Calculated properties

| formula | method | root-mean-square displacement of Sm along one axis at 298 K [angstrom] | root-mean-square displacement of Sn along one axis at 298 K [angstrom] | root-mean-square displacement of O along one axis at 298 K [angstrom] |
|---|---|---|---|---|
| pyrochlore Sm2Sn2O7 | r2SCAN | 0.072 | 0.052 | 0.074 |